Computed values

Formula, Space group, Case, Functional, Result
tetragonal potassium bifluoride, -, V(H), hybrid DFT (HSE06), transition level above valence band (+1/0) 1.38 eV; transition level below conduction band (+1/0) 8.02 eV; transition level above valence band (0/-1) 3.62 eV; transition level below conduction band (0/-1) 5.78 eV
FrInBi₂, C2/c, -, hybrid DFT (HSE06), calculated band gap 0.00 eV
ordered W₀.₂₅Mo₀.₇₅Se₂, P6̄m2, 600 K, r2SCAN+rVV10, cubic forces at classical thermal displacements percent of harmonic 17; four phonon percent of heat carrying phonons scattering 4; tunnelling percent of conductivity 0.00
CaSnTeO₆, P312, +2% uniaxial deformation along [11̄00], SG4, volume 13.6 Å³/atom